Calculated properties

Task: estimate the r2SCAN+rVV10 result for HfCuCsTe3 (Cmcm, orthorhombic).
Answer: volume 31.6 Å³ per atom

Task: estimate the HSE06 hybrid DFT result for an O atom occupying an As lattice site in ordered InAs0.75P0.25 (P-43m, cubic).
Answer: transition level above valence band (+1/0) 0.65 eV and transition level below conduction band (+1/0) 0.00 eV

Q: What does HSE06 hybrid DFT give for C8H10Cu2F4N4O2 (P2_1/c, monoclinic)?
A: The sizes of the largest moments within atomic spheres (Cu) is 0.79 μB.

Q: What does r2SCAN+rVV10 give for rock-salt LaSe (Fm-3m)?
A: The elastic constant (C11) is 188 GPa, the elastic constant (C12) is 20.3 GPa and the elastic constant (C44) is 16.7 GPa.

Task: estimate the r2SCAN meta-GGA result for Hf2InN (P63/mmc).
Answer: states at the Fermi level per eV per atom of its element (Hf 5d) 0.57, states at the Fermi level per eV per atom of its element (In 5s) 0.012, states at the Fermi level per eV per atom of its element (In 5p) 0.16 and states at the Fermi level per eV per atom of its element (N 2p) 0.056

Task: estimate the r2SCAN meta-GGA result for AlNi5Y12 (Immm, orthorhombic).
Answer: mean interband ε2 from 800 to 2500 nm 39

Task: estimate the r2SCAN meta-GGA result for V6NS2 (C2/m).
Answer: magnetic moment 0.00 μB per atom

Task: estimate the r2SCAN meta-GGA result for Tb2AlGe3 (Pnma).
Answer: nearest neighbours (Ge–Ge) 2.53 Å, nearest neighbours (Al–Ge) 2.55 Å and nearest neighbours (Tb–Ge) 2.96 Å

Task: estimate the r2SCAN+U result for Li2VO8P2 (P2_1/c, monoclinic).
Answer: bulk modulus 31 GPa

Q: What does r2SCAN+U give for Mn6Mg4BaO15 (Im-3m, cubic)?
A: The shear modulus is 77.8 GPa, the Young's modulus is 196 GPa, the Poisson ratio is 0.26, the density is 4.72 g/cm³, the hydrostatic bulk modulus is 138 GPa and the universal anisotropy index is 0.15.

Q: What does r2SCAN meta-GGA give for SrK2P4O12 (I-4, tetragonal)?
A: The mean phonon frequency (K) is 111 cm-1, the mean phonon frequency (Sr) is 142 cm-1, the mean phonon frequency (P) is 633 cm-1 and the mean phonon frequency (O) is 518 cm-1.

Task: estimate the r2SCAN meta-GGA result for a Sn atom occupying a Hf lattice site adjacent to an Al atom occupying a Hf lattice site in monoclinic hafnium oxide.
Answer: metastable transition level above valence band (-1/-2) 3.93 eV and metastable transition level above valence band (-2/-3) 3.55 eV

Task: estimate the r2SCAN+rVV10 result for OsTa8(10-10) (R-3, rhombohedral).
Answer: work function 4.88 eV

Q: What does a hydrogen-like model (on r2SCAN's band mass) give for H in an interstitial position in ordered HgTe0.25S0.75 (Pmn2_1, orthorhombic) (remark: a hydrogen-like estimate)?
A: The defect's donor level, below the conduction-band bottom is 0.00 eV and the defect's deepest level, from the nearer band edge is 0.00 eV.

Q: What does HSE06+SOC give for p-type transport in K3SiF7 (P4/mbm, tetragonal) (remark: The holes are so heavy that they may hop rather than move in bands, which the calculation assumes)?
A: The highest power factor over relaxation time (300 K) is 16 ×10¹⁰ W/(m K² s), the highest power factor over relaxation time (600 K) is 15 ×10¹⁰ W/(m K² s) and the highest power factor over relaxation time (900 K) is 13 ×10¹⁰ W/(m K² s).

Q: What does r2SCAN meta-GGA give for ordered Mg0.5Zn0.5RhGa (P-3m1, trigonal)?
A: The formation energy is -0.50 eV per atom.